DFT results

Task: estimate the r²SCAN+rVV10 result for Pb₃S₂Te (space group No. 65).
Answer: cell volume 698.2 Å³ and number of formula units Z 4

Task: estimate the optB86b-vdW result for CaLaAuGa (space group No. 216).
Answer: conventional cell volume 400.9 Å³ and number of formula units Z 4